Calculated properties

r2SCAN+U gives NaMo2O4 (sodium molybdenum oxide) in P2/m a unit cell volume (Z = 1) of 94.50 Å³.
r2SCAN meta-GGA predicts that LaCuOS in P4/nmm has a unit cell volume (8 atoms) of 135.2 Å³ and a volume per atom of 16.89 Å³.
DFT (PBE) gives scheelite-type lead tungstate a unit cell volume of 378.9 Å³, a number of formula units Z of 4 and a volume per atom of 15.79 Å³.
r2SCAN meta-GGA predicts that Ra3BaPt2 in P-3m1 has a unit cell volume (Z = 2) of 583.4 Å³.
PET-MAD-S 1.6 (machine-learned potential) predicts that HfZrGe2O8 in Cmmm has a unit cell volume of 264.0 Å³ and a number of formula units Z of 2.
r2SCAN+rVV10 gives (H3O)Br·H2O in Pmc21 a unit cell volume (16 atoms) of 175.0 Å³.
SevenNet-0 (machine-learned potential) gives Sn6Ge8Si5C in Pm a unit cell volume (Z = 1) of 492.0 Å³ and a volume per atom of 24.60 Å³.
DFT (PBEsol) predicts that Al3B4N7 in R3m has a unit cell volume (hexagonal axes) of 329.3 Å³, a number of atoms in the cell of 42 and a volume per atom of 7.840 Å³.
DFT (PBE) gives intermetallic PtNi3Al4 in P4/mmm a unit cell volume of 102.2 Å³ and a number of atoms in the cell of 8.
r2SCAN meta-GGA gives intermetallic Pd4Au3In2 in C2/m a unit cell volume (Z = 2) of 302.7 Å³ and a volume per atom of 16.82 Å³.
r2SCAN+rVV10 gives HgSnGaF6 (mercury tin gallium fluoride) in P3 a unit cell volume of 125.7 Å³, a number of atoms in the cell of 9 and a volume per atom of 13.96 Å³.
r2SCAN meta-GGA gives V4Rh5As5 (vanadium rhodium arsenide) in I-4 a unit cell volume (Z = 2) of 472.9 Å³.
r2SCANh predicts that Be7Cd8ZnSi16As32 in I-4 has a unit cell volume of 2740 Å³ and a number of atoms in the cell of 128.
AM05 gives lithium thioindate (LiInS2) in I4/mcm a unit cell volume (16 atoms) of 326.0 Å³.
r2SCAN+rVV10 gives K2Ga2Sb2O7 in P-3 a unit cell volume (13 atoms) of 230.0 Å³ and a volume per atom of 17.69 Å³.
DFT (PBEsol) predicts that VSiAs in Pnma has a unit cell volume of 167.6 Å³ and a number of atoms in the cell of 12.
r2SCAN meta-GGA gives RbPtAs (rubidium platinum arsenide) in P2_1/c a unit cell volume (Z = 4) of 337.0 Å³.
HSE06+D3 gives NaCl-type tin selenide a unit cell volume of 205.8 Å³, a number of formula units Z of 4 and a volume per atom of 25.72 Å³.
r2SCAN meta-GGA gives MgFeVO5 (magnesium iron vanadium oxide) in C2/c a unit cell volume (Z = 4) of 385.6 Å³ and a volume per atom of 12.05 Å³.
DFT-LDA gives Mg3Ag5 in Cmmm a unit cell volume (Z = 2) of 265.1 Å³ and a volume per atom of 16.57 Å³.
r2SCAN meta-GGA predicts that Pt5Ge (platinum germanide) in C2/m has a unit cell volume of 367.7 Å³, a number of atoms in the cell of 24 and a volume per atom of 15.32 Å³.
DFT-LDA predicts that lithium oxide (Li2O) in Fm-3m has a unit cell volume of 92.62 Å³, a number of formula units Z of 4 and a volume per atom of 7.719 Å³.
r2SCAN meta-GGA gives Tl2VCl3F3 in Fmm2 a unit cell volume (Z = 4) of 819.5 Å³ and a volume per atom of 22.76 Å³.
r2SCAN meta-GGA gives CaSnTe2 in P4/mmm a unit cell volume (4 atoms) of 130.9 Å³.
PET-OMat-S (machine-learned potential) predicts that SbTe4 in P4/mcc has a unit cell volume (10 atoms) of 340.7 Å³.
r2SCAN meta-GGA gives Be2SiS4 in Pmn21 a unit cell volume of 242.1 Å³ and a number of atoms in the cell of 14.
r2SCAN+rVV10 gives lanthanum (La) in Fm-3m a unit cell volume of 3845 Å³, a number of atoms in the cell of 104 and a volume per atom of 36.97 Å³.
r2SCAN meta-GGA predicts that KZn4P3 (potassium zinc phosphide) in R-3m has a unit cell volume (hexagonal axes) of 477.6 Å³, a number of formula units Z of 3 and a volume per atom of 19.90 Å³.
r2SCAN meta-GGA gives W2MoSi6 (tungsten molybdenum silicide) in C2/m a unit cell volume of 241.2 Å³ and a number of formula units Z of 2.
PET-MAD-S 1.6 (machine-learned potential) gives V4GaAlN2 (vanadium gallium aluminum nitride) in P-6m2 a unit cell volume (8 atoms) of 90.67 Å³ and a volume per atom of 11.33 Å³.
PET-OMAD-S+D3(BJ) (machine-learned potential) predicts that C9H3BCl4F2N2 in P-1 has a unit cell volume (Z = 2) of 558.3 Å³.
DFT (PBEsol) gives zinc telluride (ZnTe) a unit cell volume (Z = 4) of 223.5 Å³.